Computed values

Sr$_3$Mn$_2$SbO$_8$ (space group Pmm2, #25) / PBE+U / unit cell volume: 190.8 Å³ / number of formula units Z: 1 / volume per atom: 13.63 Å³
CoAlGe (cobalt aluminum germanide) (space group P4/nmm, #129) / GGA-PBEsol / unit cell volume: 87.03 Å³ / number of formula units Z: 2 / volume per atom: 14.51 Å³
cubic CsPbBr3 (space group Pm-3m) / GGA-PBEsol / unit cell volume: 202.4 Å³ / number of formula units Z: 1
Ca$_2$AlGaO$_5$ (calcium aluminum gallium oxide) (space group Cm, #8) / SCAN+rVV10 / unit cell volume (Z = 4): 421.5 Å³ / volume per atom: 11.71 Å³
BiInS$_3$ (bismuth indium sulfide) (space group Cmc2$_1$, #36) / rev-vdW-DF2 / unit cell volume (Z = 4): 538.3 Å³ / volume per atom: 26.91 Å³
CaMg$_2$Pd$_3$ intermetallic (space group P4/mmm, #123) / r2SCAN meta-GGA / unit cell volume: 105.3 Å³ / number of atoms in the cell: 6 / volume per atom: 17.55 Å³
La3Ni2C6 (space group I4/mmm) / r2SCAN meta-GGA / unit cell volume: 330.9 Å³ / number of formula units Z: 2
CrNbO4 (space group I41md) / r2SCAN meta-GGA / unit cell volume: 260.6 Å³ / number of formula units Z: 4
Zn$_4$HgSeTe$_4$ (space group I4mm, #107) / r2SCAN+rVV10 / unit cell volume (20 atoms): 495.5 Å³
Pb$_3$Sb$_4$O$_9$ (space group R3, #146) / HSE06 hybrid DFT / unit cell volume (hexagonal axes, 48 atoms): 929.3 Å³
ScLaAl$_2$Si$_2$ (scandium lanthanum aluminum silicide) (space group P$\bar{3}$m1, #164) / r2SCAN meta-GGA / unit cell volume (6 atoms): 122.4 Å³
BePbSTe (space group R3m, #160) / DFT-LDA / unit cell volume (hexagonal axes, 12 atoms): 264.9 Å³
ScZrCoZn intermetallic (space group P4mm, #99) / GGA-PBEsol / unit cell volume: 66.12 Å³ / number of formula units Z: 1 / volume per atom: 16.53 Å³
CrSi (chromium silicide) (space group P2$_1$3, #198) / r2SCAN meta-GGA / unit cell volume: 98.64 Å³ / number of formula units Z: 4
LaZnAsN (space group R3m, #160) / PET-OMat-S (machine-learned potential) / unit cell volume (hexagonal axes, Z = 3): 252.3 Å³ / volume per atom: 21.03 Å³
K$_2$Ag$_2$SeTe (space group P$\bar{6}$m2, #187) / r2SCAN meta-GGA / unit cell volume: 177.3 Å³ / number of atoms in the cell: 6 / volume per atom: 29.56 Å³
ScTi (space group Pmmn) / r2SCAN meta-GGA / unit cell volume: 167.0 Å³ / number of formula units Z: 4
NaEuAg2In4 (space group Amm2) / r2SCAN meta-GGA / unit cell volume (16 atoms): 389.6 Å³ / volume per atom: 24.35 Å³
PbS2 (space group Pa-3) / HSE06 hybrid DFT / unit cell volume: 333.9 Å³ / number of formula units Z: 4
In$_3$AlGaP$_5$ (indium aluminum gallium phosphide) (space group Cm, #8) / GGA-PBEsol / unit cell volume (20 atoms): 463.8 Å³
Sc2MnCuC (space group P4/mmm) / DFT-LDA (remark: not the ground state; doubtful) / unit cell volume (Z = 1): 70.17 Å³ / volume per atom: 14.03 Å³
Ti2IrSi2 (space group Immm) / PET-MAD-S 1.6 (machine-learned potential) / unit cell volume: 147.6 Å³ / number of formula units Z: 2
Na$_2$CuBe$_3$P$_3$ (sodium copper beryllium phosphide) (space group Imm2, #44) / r2SCAN+rVV10 / unit cell volume: 263.0 Å³ / number of atoms in the cell: 18
RbLiMg2Cl6 (space group C2/c) / r2SCAN+rVV10 / unit cell volume: 1128 Å³ / number of formula units Z: 4 / volume per atom: 28.19 Å³
TiRhCuGa intermetallic (space group F$\bar{4}$3m, #216) / PET-OMat-S (machine-learned potential) / unit cell volume (Z = 4): 226.3 Å³
CoNi3GeSi3 (space group Pm) / r2SCAN meta-GGA / unit cell volume (8 atoms): 97.15 Å³
InSi2VO8 (space group I-4m2) / GGA-PBE / unit cell volume: 250.1 Å³ / number of formula units Z: 2
Sr$_2$CaO$_3$ (strontium calcium oxide) (space group Fddd, #70) / r2SCAN meta-GGA / unit cell volume: 1539 Å³ / number of formula units Z: 16
La$_3$P$_2$S (space group P$\bar{3}$m1, #164) / r2SCAN meta-GGA / unit cell volume (6 atoms): 163.0 Å³
HgWO$_4$ (mercury tungsten oxide) (space group I4$_1$/a, #88) / BEEF-vdW / unit cell volume: 336.1 Å³ / number of atoms in the cell: 24
SnGeSi2O8 (space group Pmmm) / GGA-PBEsol / unit cell volume: 112.7 Å³ / number of formula units Z: 1
Mg2Ni3P (space group R-3m) / r2SCAN meta-GGA / unit cell volume (hexagonal axes): 226.8 Å³ / number of formula units Z: 3 / volume per atom: 12.60 Å³